ordered Nb₀.₅Ta₀.₅Al₃ in #123 by PBEsol => unit cell volume (8 atoms) 124.9 Å³
Ba₄MnO₆ in #139 by r2SCAN => unit cell volume 373.8 Å³, number of formula units Z 2
Mn₃CuPtNi₇ in #47 by BEEF-vdW => unit cell volume (Z = 1) 146.0 Å³
K₂MgSiSe₄ in #121 by r2SCAN+rVV10 => volume of the conventional unit cell 415.5 Å³, number of atoms in the cell 16, volume per atom 25.97 Å³
Ti₃Co₃SiGe₂ in #190 by MACE-MPA-0 (machine-learned potential) => cell volume (18 atoms) 243.7 Å³
Hf5Cu3 in P4/mmm by r2SCAN => cell volume 144.7 Å³, number of atoms in the cell 8
Cr4AgZnSe8 in F-43m by PBEsol => unit cell volume (56 atoms) 1145 Å³
CdZn2O3 in Cm by PBE+D3 => volume of the conventional unit cell (24 atoms) 325.6 Å³
CdIn₂Te₄ in #87 by r2SCAN+rVV10 => unit cell volume (Z = 2) 487.5 Å³
Y₄N₃F₃ in #10 by PBE => unit cell volume 154.8 Å³, number of atoms in the cell 10, volume per atom 15.48 Å³
Sr2Ca2Bi2S in I4/mmm by r2SCAN+rVV10 => volume of the conventional unit cell (14 atoms) 468.9 Å³, volume per atom 33.49 Å³
Mg2ZnHgSSe3 in Pm by r2SCAN => unit cell volume 201.6 Å³, number of atoms in the cell 8, volume per atom 25.20 Å³
Al₅InP₃As₃ in #8 by PBE => conventional cell volume (Z = 2) 553.5 Å³
Zn₂Hg₄STe₅ in #156 by PET-OMAD-S (machine-learned potential) => volume of the unit cell 368.9 Å³, number of atoms in the cell 12
Bi2Te3-type In2Te3 in R-3m by r2SCAN+rVV10 => volume of the unit cell (hexagonal axes, 15 atoms) 464.1 Å³
Cu₃Ag in #139 by EAM (force field) => unit cell volume (8 atoms) 108.2 Å³
W₂MoO₉ in #123 by PBEsol => conventional cell volume 165.4 Å³, number of atoms in the cell 12
MgZnTe₃ in #62 by r2SCAN+rVV10 => volume of the conventional unit cell 574.0 Å³, number of formula units Z 4
Al₂O₃ in #160 by rigid-ion Morse (force field) => cell volume (hexagonal axes, Z = 3) 131.8 Å³
NpF₄ in #141 by PBEsol => volume of the conventional unit cell 312.8 Å³, number of formula units Z 4, volume per atom 15.64 Å³
ZnHgSeTe in R3m by rSCAN => conventional cell volume (hexagonal axes) 348.1 Å³, number of formula units Z 3
wurtzite ZnTe in P63mc by r2SCAN => conventional cell volume 114.3 Å³, number of atoms in the cell 4, volume per atom 28.58 Å³
CuAu-ordered Ga₀.₅Al₀.₅As by r2SCANh => volume of the conventional unit cell (4 atoms) 90.76 Å³
Ba₅In₄Te₄S₇ in #44 by r2SCAN+rVV10 => unit cell volume (40 atoms) 1264 Å³
FrMnAlF6 in Imma by r2SCAN+U => conventional cell volume (Z = 4) 555.8 Å³
WO3 in P4/nmm by PBE => cell volume (8 atoms) 114.4 Å³
orthorhombic BeSiN2 in Pna21 by PET-OMat-S (machine-learned potential) => unit cell volume 136.1 Å³, number of atoms in the cell 16
Ti₂Cu₃Al in #194 by r2SCAN => cell volume (Z = 2) 166.9 Å³, volume per atom 13.91 Å³
Ta₂Se₅ in #12 by PBE => cell volume V (Z = 2) 497.5 Å³
Cd₂ZnS₃ in #186 by r2SCAN => cell volume V 281.1 Å³, number of atoms in the cell 12
Si₃C in #115 by r2SCAN => unit cell volume (4 atoms) 58.74 Å³, volume per atom 14.69 Å³
LiBeBO3 in P-1 by r2SCAN+rVV10 => unit cell volume (12 atoms) 99.84 Å³